Q: What does DFT-PBEsol give for In$_{2}$AlN$_{3}$ in Pm?
A: The volume of the conventional unit cell (Z = 2) is 163.7 Å³ and the volume per atom is 13.64 Å³.

Task: estimate the PET-OMat-S (machine-learned potential) result for InAlO$_{3}$ in R3c.
Answer: volume of the conventional unit cell (hexagonal axes, 30 atoms) 316.3 Å³

Q: What does PET-OMat-S (machine-learned potential) give for Li$_{2}$TaPO$_{6}$ in R3?
A: The volume of the conventional unit cell (hexagonal axes, Z = 3) is 272.8 Å³.

Q: What does DFT-PBE give for BiTaO$_{4}$ in Cmmm?
A: The volume of the conventional unit cell is 174.2 Å³ and the number of formula units Z is 2.

Q: What does PET-OMat-S (machine-learned potential) give for TaSiC2 in P63mc?
A: The volume of the conventional unit cell is 99.54 Å³, the number of atoms in the cell is 8 and the volume per atom is 12.44 Å³.

Q: What does DFT (r2SCAN) give for Fe$_{7}$Pt in I4/mmm?
A: The volume of the conventional unit cell is 197.1 Å³, the number of formula units Z is 2 and the volume per atom is 12.32 Å³.

Q: What does hybrid DFT (HSE06) give for BiVO4 in Pbcn?
A: The volume of the conventional unit cell (Z = 4) is 322.6 Å³.

Task: estimate the DFT (r2SCAN) result for K$_{3}$NbO$_{4}$ in Imm2.
Answer: volume of the conventional unit cell 360.7 Å³, number of formula units Z 2 and volume per atom 22.54 Å³

Q: What does PW91 give for Rb$_{3}$W in Fm$\bar{3}$m?
A: The volume of the conventional unit cell (Z = 4) is 707.4 Å³.

Q: What does DFT (LDA) give for BeGePAs in I212121?
A: The volume of the conventional unit cell (16 atoms) is 288.4 Å³.

Q: What does vdW-DF give for Zr$_{3}$STe$_{5}$ in P3m1?
A: The volume of the conventional unit cell is 296.0 Å³, the number of atoms in the cell is 9 and the volume per atom is 32.89 Å³.

Q: What does PET-MAD-S 1.6 (machine-learned potential) give for WZ InP?
A: The volume of the conventional unit cell is 102.9 Å³ and the number of formula units Z is 2.

Q: What does PET-OMAD-S+D3(BJ) (machine-learned potential) give for Rb$_{2}$Pd$_{3}$Se$_{4}$ in Fddd?
A: The volume of the conventional unit cell is 1721 Å³ and the number of atoms in the cell is 72.

Q: What does DFT-PBEsol give for FeB-type MnB in Pnma?
A: The volume of the conventional unit cell is 64.71 Å³ and the number of atoms in the cell is 8.

Task: estimate the DFT (LDA) result for Ca$_{2}$PtPd in P4/mmm.
Answer: volume of the conventional unit cell (Z = 1) 77.83 Å³ and volume per atom 19.46 Å³

Q: What does DFT (r2SCAN) give for Fe$_{3}$NiP$_{2}$ in Pmc2$_{1}$?
A: The volume of the conventional unit cell is 130.8 Å³ and the number of formula units Z is 2.

Task: estimate the DFT (r2SCAN) result for SiC in R$\bar{3}$m.
Answer: volume of the conventional unit cell (hexagonal axes) 379.4 Å³, number of formula units Z 18 and volume per atom 10.54 Å³

Q: What does DFT (LDA) give for CdCo$_{2}$SnO$_{6}$ in R3?
A: The volume of the conventional unit cell (hexagonal axes) is 306.8 Å³ and the number of formula units Z is 3.

Task: estimate the r2SCAN+D4 result for tetragonal CsO$_{2}$ in I4/mmm.
Answer: volume of the conventional unit cell 142.5 Å³ and number of atoms in the cell 6

Task: estimate the hybrid DFT (HSE06) result for η-Hf$_{3}$N$_{2}$ in R$\bar{3}$m.
Answer: volume of the conventional unit cell (hexagonal axes, 15 atoms) 208.1 Å³

Q: What does hybrid DFT (HSE06) give for Hg2Ta2O7 in Fd-3m?
A: The volume of the conventional unit cell is 1148 Å³, the number of formula units Z is 8 and the volume per atom is 13.05 Å³.

Q: What does DFT (r2SCAN) give for Mg$_{2}$In in P$\bar{6}$2m?
A: The volume of the conventional unit cell is 203.7 Å³ and the number of formula units Z is 3.

Task: estimate the r2SCAN+U result for V$_{3}$(PO$_{4}$)$_{2}$ in Cmce.
Answer: volume of the conventional unit cell (Z = 8) 1071 Å³

Task: estimate the DFT (LDA) result for Ga$_{2}$PSb in R3m.
Answer: volume of the conventional unit cell (hexagonal axes) 574.2 Å³ and number of formula units Z 6

Task: estimate the vdW-DF2 result for B2 YAu in Pm$\bar{3}$m.
Answer: volume of the conventional unit cell 50.32 Å³ and number of formula units Z 1

Task: estimate the PET-MAD-S 1.6+D3(BJ) (machine-learned potential) result for C$_{6}$H$_{14}$N$_{4}$O$_{6}$ in P2$_{1}$/c.
Answer: volume of the conventional unit cell 511.3 Å³ and number of atoms in the cell 60

Task: estimate the r2SCAN+rVV10 result for Bi$_{2}$ReO$_{6}$F in Cc.
Answer: volume of the conventional unit cell (Z = 4) 560.4 Å³

Task: estimate the r2SCAN+rVV10 result for Lu$_{3}$SeS$_{2}$ in P$\bar{3}$m1.
Answer: volume of the conventional unit cell (Z = 1) 119.7 Å³

Q: What does DFT-PBE give for W$_{4}$AlC$_{5}$ in P6$_{3}$/mmc?
A: The volume of the conventional unit cell (Z = 2) is 205.6 Å³.

Task: estimate the DFT-PBEsol result for NaCl-type CeSb.
Answer: volume of the conventional unit cell 245.7 Å³ and number of atoms in the cell 8

Q: What does rev-vdW-DF2 give for Hf2SSeTe2 in P3m1?
A: The volume of the conventional unit cell is 158.0 Å³, the number of formula units Z is 1 and the volume per atom is 26.34 Å³.

Q: What does DFT (r2SCAN) give for In$_{4}$AlN$_{2}$As$_{3}$ in R3m?
A: The volume of the conventional unit cell (hexagonal axes, Z = 3) is 650.9 Å³.